{"compound": "Mn2GeSe4", "space_group": "I-42m", "method": "DFT-PBEsol", "conventional cell volume (Z = 2) [Å³]": 334.7, "volume per atom [Å³]": 23.91}
{"compound": "ZnNiCoSc3", "space_group": "I4/mmm", "method": "hybrid DFT (HSE06)", "remark": "doubtful: the cells may be in different spin or electronic states, so their differences needn't come from the stated change", "volume of the unit cell [Å³]": 394.1, "number of formula units Z": 4, "volume per atom [Å³]": 16.42}